Within r2SCAN, In₂IrMg₈ (Immm, No. 71) is found to have an energy width ΔE of the hyperbolic window of 0.00 eV and an average imaginary part of the interband relative permittivity (800–2500 nm) of 33.

Cs₂PoI₆ (111) (Fm3̄m, No. 225) (6.8 Å thick) was studied in HSE06, where its surface ionization energy equals 6.56 eV.

Within HSE06, Al₄RhCaSi₂ (P4/mmm, No. 123) is found to have a theoretical electronic band gap of 0.00 eV.

Within HSE06 with spin–orbit coupling, electrons in K2GeAs2 (Ibam) is found to have a (S²σ/τ)_max at T = 300 K subject to abs(S) ≥ 100 μV/K of 11 ×10¹⁰ W/(m K² s).